DFT results

## La2MnAgAs2O2 in P-4m2
r²SCAN results
electric field gradient V<sub>zz</sub> at La: 9.78 ×10²¹ V/m²
quadrupole asymmetry parameter for lanthanum: 0.09
magnitude of C<sub>Q</sub>(La): 48.7 MHz
highest zero-field quadrupole resonance frequency of the La nuclei: 10.4 MHz
electric field gradient V<sub>zz</sub> at Mn: 0.89 ×10²¹ V/m²
quadrupole asymmetry parameter for manganese: 0.00

## LaMg<sub>3</sub>(100) (Fm-3m)/calcium oxide (100) (Fm-3m) stack
r2SCAN+rVV10 results
remark: this method failed a lab check: work of separation
W<sub>sep</sub>: 0.895 J/m^2